Computed values

When cubic Pt(110) on cubic HgF2(110) is calculated with r²SCAN+rVV10, the shortest interatomic distance across the interface is 2.15 Å and the interface dipole is -0.395 eV.
We ran r²SCAN+rVV10 on cubic LaMg3(100) on orthorhombic YScO3(100) and found that its shortest interatomic distance across the interface is 2.16 Å and its interface dipole is 0.73 eV.